At the DFT (LDA) level, NaNGeO in R3m shows an elastic tensor component C11 of 40.46 GPa, an elastic tensor component C12 of 26.30 GPa, an elastic tensor component C13 of 28.06 GPa, an elastic tensor component C33 of 116.1 GPa and an elastic tensor component C44 of -65.93 GPa.
At the r2SCAN+rVV10 level, ScPaF8 in #124 shows a total magnetic moment per atom of 0.00 Bohr magnetons per atom.
At the DFT (r2SCAN) level, Cu2TcO4Cl3 in #4 shows a total magnetic moment per atom of 0.00 Bohr magnetons per atom.
At the DFT (r2SCAN) level, ScMgPt2 in #225 shows a width of the spectral range with hyperbolic behavior of 0.00 eV, a CIELAB chroma of 29, a lightness in CIE L*a*b* colour space of 84, an a* (+ red, − green) of 5, a CIELAB b* of 29 and a minimum principal-axis plasma energy ħω_p,min of 7.57 eV.
At the DFT (r2SCAN) level, SnSi7 in #215 (remark: doubtful: it includes the strain energy of another functional's geometry) shows a ΔH_mix from the Fd-3m end members Sn and Si of 86.75 meV atom⁻¹.
According to PET-MAD-S 1.6 (machine-learned potential), B2 MgAg in Pm-3m (+3% biaxial strain in the (001) plane) (remark: without LO-TO splitting) has an ω_max(Γ) of 198 cm⁻¹.
According to hybrid DFT (HSE06), BaCO3 in P63mc has a theoretical E_g (direct) of 6.34 eV.
According to the free ion's multiplets, Sm2Bi in P-62m has a theoretical free-ion effective moment per f ion at 300 K of 1.6 μ_B.
According to DFT (r2SCAN), LuAuS2 in #62 has a total magnetic moment per atom of 0.00 Bohr magnetons per atom.
At the r2SCAN, from the optical spectrum level, LiMgCdIn in #139 shows a conduction-electron plasma energy of 7.79 eV.
According to PET-OMAD-S (machine-learned potential), MgAgAs-type YAuPb has an aggregate compressional wave velocity V_P of 3.341 km/s, a S-wave velocity of the polycrystalline material of 1.768 km/s and an elastic Debye temperature θ_D of 199.9 K.
According to DFT (r2SCAN), a neutral rubidium vacancy (V_Rb) in RbO3Cl in #160 (calculated in a cell of 35 atoms) has a theoretical largest energy gap near the Fermi level of 5.881 eV and a theoretical highest occupied to lowest unoccupied eigenvalue gap of 0.000 eV.
According to r2SCAN+rVV10, CsNaB2Se6 in #1 has an E_f of -0.60 eV/atom.
At the r2SCAN+rVV10 level, BaMgBiAs in #44 shows a total magnetic moment per atom of 0.00 Bohr magnetons per atom.
According to DFT (PBEsol), Pt6Si2Ge in #174 ([0001]–[11-20] shear strain: +5.4%) has an average nearest-neighbor distance of 2.454 Å, a smallest first-neighbour distance of germanium of 2.423 Å and a largest Ge–ligand distance in the first coordination shell of 2.427 Å.
At the r2SCAN+rVV10 level, titanyl fluoride (TiOF2) in #9 shows a wavenumber of the softest optical phonon of 107 cm⁻¹, a top of the phonon spectrum at Γ with the LO–TO correction applied of 1022 cm⁻¹ and a total hyperbolic bandwidth of 676 cm⁻¹.
According to HSE06@PBE, cubic tripotassium bismuthide has a theoretical minimum direct band gap of 0.722 eV.
At the r2SCAN+rVV10 level, the (100) surface of Nb2CN in #12 (6.7 Å thick) shows a density of states within about 0.2 eV of the Fermi energy of 0.419 states/eV per atom.
According to r2SCAN+rVV10, SbAsS3 in Pnn2 has a crystal density of 3.90 g cm⁻³, an energy above the lowest-energy combination of other phases of 22 meV atom⁻¹ and an energy of cohesion of 3.24 eV/atom. In experiments on SbAsS3 (getchellite, P21/c), the density is 3.92 g/cm³ (measured specific gravity).
At the DFT (r2SCAN) level, Bi2MgTe4 in #166 shows an E_f of -0.48 eV/atom.
According to DFT (PBEsol), Ti2Sn in #194 has a direction-averaged CLTE (PBEsol, full QHA, T = 300 K) of 11.5 ×10⁻⁶ K⁻¹ and a proportion of the expansion from γ > 0 modes offset by γ < 0 modes at 300 K in PBEsol of 0.0 %.
According to r2SCAN+rVV10, zirconium nitride iodide (ZrNI) in #14 has a theoretical E_g (direct) of 1.94 eV.
According to r2SCAN+D4, (NHCl2)(Cl2) in #2 has a crystal density of 1.95 g cm⁻³ and an energy above the lowest-energy combination of other phases of 318 meV atom⁻¹.
According to hybrid DFT (HSE06), MgB2S4 in #82 has a theoretical energy gap of 3.81 eV.
According to r2SCAN+U, K3Fe2(PO4)3 in #15 has an E_f of -2.38 eV/atom.
According to HSE06@PBE, α-dilithium oxide (ε_biax = -1.2% in the (111) plane) has a theoretical minimum direct band gap of 7.211 eV.
At the r2SCAN+rVV10 level, cupric sulfide (CuS) in #131 shows a density of states within about 0.4 eV of the Fermi energy of 0.383 states/eV per atom.
According to optB88-vdW, beryllium (Be) in #194 (uniaxial strain ε = +1.2% along [0001]) has a density of states within about 0.2 eV of the Fermi energy of 0.057 states/eV per atom, an isotropically averaged Drude plasma energy of 5.441 eV, a Drude plasma frequency for light polarized in the basal plane of 5.806 eV, a c-axis Drude plasma frequency of 4.626 eV, a bulk resistivity × MFP, directional mean of 20.77 10⁻¹⁶ Ω m² and a basal-plane resistivity scaling figure of merit (ρ_0λ) of 18.78 10⁻¹⁶ Ω m².
At the DFT (r2SCAN) level, LaTa3O9 in #164 shows a crystal density of 7.48 g cm⁻³ and an energy of cohesion of 7.37 eV/atom.
At the hybrid DFT (HSE06) level, K3Au3As2 in #166 shows a theoretical E_g (direct) of 1.39 eV.
According to DD-r2SCANH with spin-orbit coupling, Cs2LiPS4 in C2 has a DD-r2SCANH minimum direct gap minus fundamental gap of 0.01 eV.
According to r2SCAN+rVV10, Pb2CuF6 in P21/c has an atomic volume of 13.6 Å³/atom.